Calculated properties

According to r2SCAN, Sn3Pd4ScCa2 (P-4m2) has an electronic density of states at the Fermi level N(EF) of 0.46 per eV per atom.
According to r2SCAN, In2IrLa3 (Cmmm) has an electronic density of states at the Fermi level N(EF) of 0.94 per eV per atom.